Computed values

Rh-Al compound Rh3Al5 (Cmmm) | r2SCAN | ε1 at 633 nm: 4.7 | imaginary part of the dielectric function at 633 nm: 14